Calculated properties

According to r²SCAN, rhombohedral Ca<sub>2</sub>NiIr<sub>3</sub> (space group R-3m, No. 166) has an electrons per atom (filled shells, Ni 3d) of 8.9, a band centre from the Fermi level (filled shells, Ni 3d) of -1.69 eV, an electrons per atom (filled shells, Ir 5d) of 8.2 and a band centre from the Fermi level (filled shells, Ir 5d) of -2.78 eV.